We ran HSE on silver thallium tantalum oxide (AgTl₂TaO₄) (space group Cm, no. 8) and found that its formation energy per atom is -1.51 eV atom⁻¹. When FeCo4In5 (space group P4/mmm) is calculated with OFR2 (remark: doubtful: it includes the strain energy of another functional's geometry), the formation energy per atom is 0.16 eV atom⁻¹. We ran r²SCAN on ZnSiO₃ (space group Ibam, no. 72) and found that its formation energy per atom is -2.45 eV atom⁻¹. Experimentally, ZnSiO3 (phase not stated) has a formation enthalpy of -1260 kJ/mol, or -2.612 eV/atom (298 K). When the V-Fe-Pd compound VFe₂Pd₅ (space group Pbam, no. 55) is calculated with r²SCAN, the formation energy per atom is -0.20 eV atom⁻¹. When zinc tin sulfide (ZnSnS) (space group C2/m, no. 12) is calculated with r²SCAN+rVV10, the formation energy per atom is -0.56 eV atom⁻¹. When CsRb₂K(TeO₃)₂ (space group P321, no. 150) is calculated with r²SCAN, the formation energy per atom is -1.61 eV atom⁻¹. When strontium iron molybdenum oxide (Sr₅FeMo₄O₁₅) (space group P1, no. 1) is calculated with r²SCAN+U, the formation energy per atom is -2.59 eV atom⁻¹. When the Zr-Ni-Al compound Zr₂Ni₃Al₉ (space group C2/c, no. 15) is calculated with r²SCAN, the formation energy per atom is -0.56 eV atom⁻¹. We ran HSE on C₆H₁₂N₂S₄Sn (space group C2/c, no. 15) (remark: doubtful: it includes the strain energy of another functional's geometry) and found that its formation energy per atom is -0.13 eV atom⁻¹. When InScB2N4 (space group I-42m) is calculated with LDA (remark: doubtful: it includes the strain energy of another functional's geometry), the formation energy per atom is -0.74 eV atom⁻¹. We ran r²SCAN+rVV10 on Y₄AuAsTe₂ (space group P2/m, no. 10) and found that its formation energy per atom is -1.47 eV atom⁻¹. When Al₅P₄As (space group Imm2, no. 44) is calculated with r²SCAN, the formation energy per atom is -0.72 eV atom⁻¹. We ran r²SCAN+rVV10 on GaNpSn2Br8 (space group P2/m) and found that its formation energy per atom is -1.08 eV atom⁻¹. When In2H2Te2SO11 (space group C2/c) is calculated with r²SCAN+rVV10, the formation energy per atom is -1.45 eV atom⁻¹. When MgIr2Zn6 (space group R-3m) is calculated with r²SCAN, the formation energy per atom is -0.22 eV atom⁻¹. When YGeN₂ (space group Pmm2, no. 25) is calculated with r²SCAN, the formation energy per atom is -0.92 eV atom⁻¹.